First-principles data

Task: estimate the LDA result for ordered Ga0.5Al0.5As0.5Sb0.5 (space group P3m1).
Answer: cell volume 101.0 Å³ and number of atoms in the cell 4

Task: estimate the r2SCAN+rVV10 result for Ta4SiTe4 (space group P4/m).
Answer: cell volume (18 atoms) 530.5 Å³